First-principles data

Task: estimate the r2SCAN result for AuTe2Br (#63).
Answer: r2SCAN plasma frequency anisotropy ωp,max/ωp,mid 1.4